First-principles data

SrCaZn (P4/nmm) was studied in AM05, where its unit-cell volume (6 atoms) equals 203.2 Å³.
Na3Si3N5 (P-1) was studied in r2SCAN, where its conventional cell volume (Z = 2) equals 260.7 Å³.
CsCl-type PdZn was studied in r2SCAN, where its volume of the conventional unit cell equals 27.84 Å³ and its number of formula units Z equals 1.
Within PBEsol, the bismuth niobium telluride BiNbTe4 (Imma) is found to have a cell volume (24 atoms) of 775.0 Å³.